Cs2PdAs2 (Cmcm, orthorhombic) was studied in r2SCAN+rVV10, where its cell volume V equals 662.8 Å³ and its number of formula units Z equals 4.